Task: estimate the vdW-DF3-opt2 result for GaIn₂As₃ (P4̄m2, No. 115).
Answer: conventional cell volume (Z = 2) 324.1 Å³

Task: estimate the DFT (LDA) result for Ti (P6/mmm).
Answer: conventional cell volume (3 atoms) 47.39 Å³

Q: What does r2SCAN+rVV10 give for Ba(IO₃)₂·H₂O (C2/c, No. 15)?
A: The conventional cell volume is 696.0 Å³, the number of atoms in the cell is 48 and the volume per atom is 14.50 Å³.

Q: What does DFT (r2SCAN) give for V₂TiC₃ (C2/m, No. 12)?
A: The conventional cell volume (Z = 4) is 222.5 Å³.

Q: What does PET-OMat-S (machine-learned potential) give for NiCoHfSi₂ (I4̄m2, No. 119)?
A: The conventional cell volume (10 atoms) is 134.4 Å³.

Task: estimate the DFT (PBEsol) result for Au₂RbK (Fm3̄m, No. 225).
Answer: conventional cell volume 463.6 Å³, number of formula units Z 4 and volume per atom 28.98 Å³

Q: What does DFT (r2SCAN) give for Zn₄Cu₃Mn (Pmma, No. 51)?
A: The conventional cell volume is 205.9 Å³ and the number of atoms in the cell is 16.

Task: estimate the DFT (PBE) result for Al5PAs3Sb (Imm2).
Answer: conventional cell volume (20 atoms) 483.9 Å³

Task: estimate the DFT (PBE) result for HfGe₂SiO₈ (C2, No. 5).
Answer: conventional cell volume 423.4 Å³ and number of formula units Z 2

Task: estimate the DFT (PBEsol) result for cuprostibite (dicopper antimonide).
Answer: conventional cell volume (Z = 2) 94.87 Å³ and volume per atom 15.81 Å³

Q: What does vdW-DF-C09 give for Ca7Bi3O2 (I4/mmm)?
A: The conventional cell volume is 584.5 Å³, the number of atoms in the cell is 24 and the volume per atom is 24.35 Å³.

Task: estimate the MACE-MPA-0 (machine-learned potential) result for Ti₂PbSr₃O₉ (P3̄m1, No. 164).
Answer: conventional cell volume (15 atoms) 199.8 Å³

Q: What does DFT (PBE) give for AgLiH₂ (Pmn2₁, No. 31)?
A: The conventional cell volume is 85.16 Å³, the number of atoms in the cell is 8 and the volume per atom is 10.64 Å³.

Q: What does DFT (r2SCAN) give for Rh₂YLa (P4/mmm, No. 123)?
A: The conventional cell volume is 85.60 Å³ and the number of atoms in the cell is 4.

Task: estimate the DFT (r2SCAN) result for iodosodalite (Al₃Na₄Si₃O₁₂I).
Answer: conventional cell volume 730.5 Å³ and number of atoms in the cell 46

Task: estimate the DFT (PBEsol) result for TaRu3 (P63/mmc).
Answer: conventional cell volume (Z = 2) 114.7 Å³

Q: What does PET-MAD-S 1.6 (machine-learned potential) give for Ca2SF2 (P-3m1)?
A: The conventional cell volume is 86.71 Å³ and the number of formula units Z is 1.

Task: estimate the DFT (r2SCAN) result for ZrPdBa₂O₆ (Fm3̄m, No. 225).
Answer: conventional cell volume (Z = 4) 549.6 Å³ and volume per atom 13.74 Å³

Q: What does PBE0 give for GeSb₂O₅ (Cmc2₁, No. 36)?
A: The conventional cell volume (Z = 4) is 471.4 Å³.

Task: estimate the r2SCAN+rVV10 result for BiSb₃S₆ (Pmc2₁, No. 26).
Answer: conventional cell volume (Z = 2) 494.4 Å³

Task: estimate the DFT (PBEsol) result for Ag₂AuPd (Pmm2, No. 25).
Answer: conventional cell volume 64.45 Å³ and number of formula units Z 1

Task: estimate the DFT (PBEsol) result for AlGa₂InSe₆ (R3, No. 146).
Answer: conventional cell volume (hexagonal axes) 661.5 Å³, number of atoms in the cell 30 and volume per atom 22.05 Å³

Task: estimate the DFT (r2SCAN) result for Ti₅Te₄ (I4/m, No. 87) (remark: doubtful: it relaxed to a cell whose proportions differ from the given one's by over 8%).
Answer: conventional cell volume (Z = 2) 480.5 Å³

Task: estimate the optB86b-vdW result for La₂O₂(SO₄) (lanthanum oxysulphate) (C2/c, No. 15).
Answer: conventional cell volume (Z = 4) 491.8 Å³